DFT results

## CdGeAs2(110) covered by LaVO4(010)
r2SCAN+rVV10 results
work of separation: 0.74 J/m²
shortest distance across: 1.90 Å
interface dipole: -0.98 eV

## Ag2ZnSnS4(103) covered by SrMg2As2(10-11)
r2SCAN+rVV10 results
work of separation: 0.82 J/m²
shortest distance across: 2.40 Å
interface dipole: -1.48 eV

## Ge(110) covered by MgAl2O4(110)
r2SCAN+rVV10 results
work of separation: 1.10 J/m²
shortest distance across: 1.94 Å
interface dipole: -1.36 eV

## Ca4As2O(001) covered by KI(100)
r2SCAN+rVV10 results
work of separation: 0.276 J/m²
shortest distance across: 3.38 Å
interface dipole: -0.385 eV

## SnNb2O6(100) covered by hexagonal MoS2(0001)
r2SCAN+rVV10 results
work of separation: 0.220 J/m²
shortest distance across: 3.40 Å
interface dipole: 0.186 eV

## R-3 Y6WO12(01-12) on P21/c Ba3P14(010)
r2SCAN+rVV10 results
work of separation: 1.01 J/m²
shortest distance across: 2.51 Å
interface dipole: -1.12 eV

## Pm-3m HoHg(100) on I41/a CaWO4(001)
r2SCAN+rVV10 results
remark: this method failed a lab check: work of separation
work of separation: 2.19 J/m²

## P4/nmm PrOI(001) on Ia-3 Mg3P2(110)
r2SCAN+rVV10 results
work of separation: 0.19 J/m²
shortest distance across: 3.26 Å
interface dipole: -0.28 eV

## Fm-3m YH2(110) on Cmcm TiSi2(010)
r2SCAN+rVV10 results
work of separation: 2.45 J/m²
shortest distance across: 1.98 Å
contact potential: -1.97 eV

## InN(10-10) covered by Th2N2Te(101)
r2SCAN+rVV10 results
work of separation: 1.30 J/m²
shortest distance across: 2.21 Å
interface dipole: -1.64 eV

## Zr3GeO8(101) covered by CdZnTe2(100) [zincblende (110)]
r2SCAN+rVV10 results
work of separation: 0.86 J/m²
shortest distance across: 1.95 Å
interface dipole: 1.18 eV

## R-3m KLaO2(10-14) on Fm-3m BaF2(110), fit 3
r2SCAN+rVV10 results
work of separation: 0.478 J/m²
shortest distance across: 2.73 Å
interface dipole: 0.0498 eV

## Bi4O7(010) covered by SrZnF4(112)
r2SCAN+rVV10 results
work of separation: 0.49 J/m²
shortest distance across: 2.55 Å
interface dipole: 0.47 eV

## HfSe3(001) covered by SrSe(100)
r2SCAN+rVV10 results
work of separation: 0.32 J/m²
shortest distance across: 3.38 Å
interface dipole: -0.45 eV

## Pb(111)–ZrO2(210) (polar orthorhombic hafnia structure) interface
r2SCAN+rVV10 results
remark: this method failed a lab check: a work of adhesion's change between two substrates
work of separation: 0.61 J/m²
work of adhesion (at most twice the metal's surface energy): 0.61 J/m²
contact angle: 72 degrees

## SnO(001) covered by Pb2OClF(010)
r2SCAN+rVV10 results
work of separation: 0.218 J/m²
shortest distance across: 3.09 Å
interface dipole: 0.0610 eV

## Cu(111)–OsO2(110) (rutile type) interface
r2SCAN+rVV10 results
work of separation: 1.97 J/m²
work of adhesion (at most twice the metal's surface energy): 1.97 J/m²
contact angle: 86 degrees
spacing: 1.50 Å

## As2SO6(001) covered by Ag(110)
r2SCAN+rVV10 results
remark: this method failed a lab check: work of separation
work of separation: 0.400 J/m²

## K2HgO2(001) covered by BaO(100)
r2SCAN+rVV10 results
work of separation: 0.816 J/m²
shortest distance across: 2.66 Å
interface dipole: 1.44 eV

## Pd(111)–Mo2N(001) (anti-anatase type) interface
r2SCAN+rVV10 results
remark: this method failed its lab check
work of separation: 3.64 J/m²
work of adhesion (at most twice the metal's surface energy): 3.64 J/m²

## Cu3TaTe4(110) covered by AlInN2(100) [wurtzite (11-20)]
r2SCAN+rVV10 results
work of separation: 0.83 J/m²
shortest distance across: 1.90 Å
interface dipole: -0.41 eV

## AlP(110) covered by Ca3VN3(001)
r2SCAN+rVV10 results
work of separation: 1.55 J/m²
shortest distance across: 1.89 Å
interface dipole: -1.74 eV

## Y2Ti2O7(110) covered by MgTe2O5(001)
r2SCAN+rVV10 results
work of separation: 0.700 J/m²
shortest distance across: 2.08 Å
interface dipole: 0.138 eV

## Pd(001) on PdCoO2(01−12) (delafossite structure)
r2SCAN+rVV10 results
work of separation: 2.23 J/m²
work of adhesion (at most twice the metal's surface energy): 2.23 J/m²
contact angle: 86 degrees
spacing: 1.81 Å